crystal & space group & theory & result \\
\hline
MgSbSe2I & C2/m & PET-OMAD-S (machine-learned potential) & conventional cell volume 536.2 Å³; number of formula units Z 4; volume per atom 26.81 Å³ \\
danburite (CaSi₂B₂O₈) & - & PBEsol & unit cell volume 545.5 Å³; number of formula units Z 4 \\
D022 niobium trialuminide & - & PBE & cell volume V 128.3 Å³; number of formula units Z 2; volume per atom 16.04 Å³ \\
Mg₂Ni₃As & R-3m, No. 166 & SevenNet-0 (machine-learned potential) & conventional cell volume (hexagonal axes) 248.6 Å³; number of formula units Z 3 \\
Sc₃InAl₂ & P4/mmm, No. 123 & r²SCAN & unit cell volume 121.9 Å³; number of formula units Z 1 \\
Ca₂RuSi₂ & C2/m, No. 12 & PBEsol & volume of the conventional unit cell (20 atoms) 402.6 Å³ \\
CoPd₂Fe & P2/m, No. 10 & EAM (force field) & unit-cell volume (4 atoms) 52.95 Å³; volume per atom 13.24 Å³ \\
Sr₂TiNbSe₆ & P4/mmm, No. 123 & PW91 & volume of the unit cell 262.6 Å³; number of atoms in the cell 10; volume per atom 26.26 Å³ \\
SrPtP & P-6m2 & mBEEF & volume of the conventional unit cell (Z = 1) 65.94 Å³ \\
CsCl-type ScAu & - & r²SCAN & unit cell volume 38.76 Å³; number of atoms in the cell 2; volume per atom 19.38 Å³ \\
C₄H₂Cl₂O₃ & P-1, No. 2 & r²SCAN+rVV10 & conventional cell volume (44 atoms) 567.2 Å³ \\
KNaLi2Se2 & P4mm & PET-MAD-S 1.6 (machine-learned potential) & unit-cell volume 135.1 Å³; number of atoms in the cell 6 \\
Y₂SnC & R-3m, No. 166 & r²SCAN+D3(BJ) & cell volume (hexagonal axes) 266.0 Å³; number of formula units Z 3 \\
BaCaH2O2At2 & Cm & r²SCAN+D3(BJ) & unit cell volume 401.5 Å³; number of formula units Z 2 \\
Sn₃Si₂Ge & Imm2, No. 44 & HSE06 & unit cell volume (Z = 2) 329.5 Å³; volume per atom 27.46 Å³ \\
HfSnO₄ & P-4m2, No. 115 & MACE-MPA-0 (machine-learned potential) & unit cell volume 69.04 Å³; number of atoms in the cell 6; volume per atom 11.51 Å³ \\
Mg2CdZn3S6 & P3m1 & PBEsol & cell volume V 254.7 Å³; number of atoms in the cell 12 \\
Mn₆Co₅Ge & Pmmm, No. 47 & r²SCAN & unit cell volume 143.6 Å³; number of formula units Z 1; volume per atom 11.97 Å³ \\
CoPt₇ & Fm-3m, No. 225 & SevenNet-0 (machine-learned potential) & unit cell volume 488.6 Å³; number of atoms in the cell 32 \\
AuTlSe₂ & I-4m2, No. 119 & r²SCAN & cell volume 207.2 Å³; number of formula units Z 2 \\
Co₅PdFe₂ & R3m, No. 160 & r²SCAN & unit cell volume (hexagonal axes) 282.4 Å³; number of formula units Z 3 \\
MgTiZn₂ & Fm-3m, No. 225 & LDA & unit cell volume 238.8 Å³; number of atoms in the cell 16 \\
silica (SiO₂) & C2, No. 5 & MACE-MPA-0 (machine-learned potential) & unit cell volume (Z = 8) 421.0 Å³ \\
L12 PtNi3 & Pm-3m & r²SCAN & cell volume V (4 atoms) 47.54 Å³ \\